Q: What does DFT (r2SCAN) give for AgF (Pm-3m)?
A: The cell volume V (Z = 1) is 26.36 Å³ and the volume per atom is 13.18 Å³.

Q: What does PET-OMat-S (machine-learned potential) give for LaBiAl2O6 (I-42m)?
A: The cell volume V is 221.1 Å³, the number of formula units Z is 2 and the volume per atom is 11.06 Å³.

Task: estimate the DFT (PBEsol) result for tetragonal Rb2Tl2BrCl5 (I4mm).
Answer: cell volume V (20 atoms) 695.2 Å³

Q: What does r2SCAN+rVV10 give for monoclinic KAmSiS4 (P21)?
A: The cell volume V is 348.2 Å³ and the number of formula units Z is 2.

Task: estimate the DFT (r2SCAN) result for cubic V6NiGe (Pm-3).
Answer: cell volume V (8 atoms) 103.3 Å³

Task: estimate the DFT (r2SCAN) result for ilmenite-type ZnGeO3 (R-3).
Answer: cell volume V (hexagonal axes, Z = 6) 295.8 Å³

Q: What does PET-OMAD-S (machine-learned potential) give for hexagonal Na2Nb3S6Te (P-62m)?
A: The cell volume V (12 atoms) is 244.3 Å³.

Q: What does DFT (r2SCAN) give for hexagonal LaF3 (P63/mmc)?
A: The cell volume V is 110.0 Å³, the number of atoms in the cell is 8 and the volume per atom is 13.75 Å³.

Task: estimate the DFT (r2SCAN) result for NaLuPo2 (R-3m).
Answer: cell volume V (hexagonal axes) 396.7 Å³ and number of atoms in the cell 12

Q: What does r2SCAN+rVV10 give for monoclinic YCuIn (C2/m)?
A: The cell volume V (12 atoms) is 252.8 Å³.

Q: What does DFT (r2SCAN) give for tetragonal ZrNi2Si3 (I4/mmm)?
A: The cell volume V is 334.6 Å³ and the number of atoms in the cell is 24.

Q: What does DFT (PBEsol) give for MgIn2TiN4 (P-6m2)?
A: The cell volume V (Z = 1) is 105.0 Å³.